Compound  Symmetry  Case  Method  Remark  Result
SrCuSeF  P4/nmm  Cr$_\text{Cu}$ defect  r2SCAN with HSE06 band edges  -  no-phonon line energy for electron trapping by the defect in charge state +1 1.67 eV; lattice reorganization energy λ (e⁻ capture, initial q = +1) 0.30 eV; mean phonon energy ħω for electron capture at q = +1 23 meV; Huang–Rhys factor (lower bound) for electron capture in the +1 charge state 13.2; classical NMP barrier (e⁻ capture, initial charge state +1) 1.56 eV; emission peak energy for radiative electron capture in charge state +1 1.37 eV
Sc2NTe  R-3m  -  DFT (r2SCAN)  -  imaginary part of the interband dielectric function at 0.5 eV 2.9; imaginary part of the interband dielectric function at 0.75 eV 7.4; imaginary part of the interband dielectric function at 1 eV 12; imaginary part of the interband dielectric function at 1.25 eV 9.8; imaginary part of the interband dielectric function at 1.5 eV 5.9; imaginary part of the interband dielectric function at 2 eV 8.3
MoTa on amorphous ZrO2  -  -  r2SCAN with HSE06 band edges  a learned potential made the glass; doubtful  hole barrier height 3.963 eV
RbK2NaCl4  P2/m  -  PET-MAD-S 1.6 (machine-learned potential)  -  formation energy -2.2 eV atom⁻¹
SrGaSbO  P6$_{3}$mc  at 600 K  DFT (r2SCAN)  -  median speed of heat-carrying phonons along the lowest-κ direction 1.4 km s⁻¹; median relaxation time τ of the heat carriers in the most thermally resistive direction 7.8 ps
zinc molybdate  P2$_{1}$/c  at 300 K  DFT (r2SCAN)  -  50% quantile of the κ$_{L}$-weighted phonon frequency distribution 45 cm-1; 90% quantile of the κ$_{L}$-weighted phonon frequency distribution 164 cm-1
BaSrNi$_{4}$V$_{4}$O$_{16}$  I$\bar{4}$c2  -  r2SCAN+U  -  energy above the ground-state hull 0.0 meV/atom; density ρ 4.87 g/cm3
HfZr$_{2}$S$_{6}$  C2/m  at 300 K  r2SCAN+rVV10  -  median heat-carrier speed in the most thermally conductive direction 2.7 km s⁻¹; κ-weighted median phonon lifetime for transport along the most conductive direction 19 ps
Cu3PSe3S  Cm  -  r2SCAN shifted to the HSE06 gap  -  calculated absorption threshold measured from the band-gap energy 0.19 eV; direct absorption edge (α = 10 μm⁻¹) 1.80 eV; direct optical absorption coefficient α at λ = 589 nm 28 per μm; limiting efficiency of a 0.5-micrometre-thick solar cell based on the direct absorption spectrum 27.0 %
cadmium sulphide  P6$_{3}$mc  Y$_\text{Cd}$ defect, site 2a at 0 0 0  DD-RSH-CAM  -  donor level (+1/0) above E$_{v}$ 2.74 eV; donor level (+1/0) below E$_{c}$ 0.03 eV
Ba$_{2}$SrFeO$_{6}$(100) surface  I4/m  11.8 Å film  PBEsol+DMFT  -  largest long-lived d-shell local moment in the paramagnetic state 2.791 Bohr magnetons; largest instantaneous d-shell magnetic moment 3.073 Bohr magnetons
C$_{8}$H$_{8}$O$_{3}$  P$\bar{1}$  -  r2SCAN+rVV10  -  average C Bader charge 0.26 e; average H Bader charge 0.20 e; average O Bader charge -1.23 e
Sc2PdGe2  P4/mbm  -  DFT (r2SCAN)  -  average Sc Bader charge 1.52 e; average Pd Bader charge -0.99 e; average Ge Bader charge -1.03 e
I$\bar{4}$2d CuAlTe$_{2}$(110) on a F$\bar{4}$3m InAs(110) substrate  -  -  r2SCAN+rVV10  -  valence band offset E$_{v}$(CuAlTe$_{2}$) − E$_{v}$(InAs) 0.30 eV
Zr$_{5}$Sb$_{3}$(100) surface  Pnma  2 Zr termination above Sb  DFT (r2SCAN)  -  electron work function 3.8 eV
Ni$_{15}$O$_{16}$  R$\bar{3}$m  -  r2SCAN+U shifted to the HSE06 gap  -  calculated absorption threshold measured from the band-gap energy 0.21 eV; direct absorption edge (α = 10 μm⁻¹) 2.80 eV; direct optical absorption coefficient α at λ = 589 nm 2.8 per μm; limiting efficiency of a 0.5-micrometre-thick solar cell based on the direct absorption spectrum 21.8 %
La3CuGa  P21/m  -  DFT (r2SCAN)  -  formation energy -0.3 eV atom⁻¹
MnFeAl$_{2}$  P4/mmm  -  DFT (r2SCAN)  -  average Mn Bader charge -0.42 e; average Fe Bader charge -0.90 e; average Al Bader charge 0.66 e
Ti2Ni9Sb  P4/mmm  121Sb Mössbauer spectrum  DFT (r2SCAN)  -  Sb IS vs. InSb 3.07 mm/s; Mössbauer quadrupole coupling of antimony -2.05 mm/s; antimony electric field gradient (V$_{zz}$) 4.67 ×10²¹ V/m²; asymmetry parameter of the electric field gradient at Sb 0.00
HP-potassium triborate  -  at 600 K  DFT (r2SCAN)  -  κ$_{L}$ 2.3 W/(m K); κ$_{L}$ (isotopically pure) 2.3 W/(m K); κ$_{L}$ at 100 nm grain size 2.2 W/(m K); phononic thermal diffusivity 0.71 mm²/s; constant-volume heat capacity 3.20 MJ/(m³ K); heat-capacity-weighted phonon–phonon linewidth in per cent of frequency 4.9
ZrPd$_{5}$  Cmmm  -  DFT (LDA)  -  electronic density of states near the Fermi level (within about 0.2 eV) 0.427 states/eV per atom
InGaMgS$_{4}$  R3m  -  DFT (r2SCAN)  -  elastic tensor component C$_{13}$ 63.26 GPa; elastic tensor component C$_{33}$ 87.60 GPa; elastic tensor component C$_{44}$ 26.85 GPa; VRH Poisson's ratio 0.386; polycrystalline longitudinal sound velocity 5.154 km s⁻¹; shear sound speed (polycrystalline) 2.224 km s⁻¹
Si2(CN2)N2  Aea2  Ge on C's site  DD-RSH-CAM  -  double acceptor level (-1/-2) above E$_{v}$ 5.04 eV; double acceptor level (-1/-2) below E$_{c}$ 2.42 eV
HfMnSi  Pnma  -  DFT (r2SCAN)  -  rms displacement of Si along the a axis at 298 K 0.064 angstrom; rms displacement of Si along the b axis at 298 K 0.061 angstrom; rms thermal displacement of Si atoms parallel to c at 298 K 0.069 angstrom